Computed values

[DFT (r2SCAN)] Ni2HfSb (P63/mmc, No. 194), dilute-limit Sr incorporation (remark: it replaces Hf; with a chemical potential of -1.78 eV for the replaced atom): enthalpy of dissolution of the solute from its elemental form = -0.02 eV
[DFT (r2SCAN)] IrO2 (P42/mnm), dilute Te solute (remark: it replaces Ir; with a chemical potential of -0.65 eV for the replaced atom): enthalpy of dissolution of the solute from its elemental form = 0.34 eV